When Co2 Eu1 Ga3 (Cmcm, no. 63) is calculated with r²SCAN, the conventional cell volume (Z = 4) is 400.6 Å³.
When Al3 N12 Na2 Rb1 Ti6 (P-3m1, no. 164) is calculated with r²SCAN+rVV10, the unit-cell volume is 248.4 Å³ and the number of formula units Z is 1.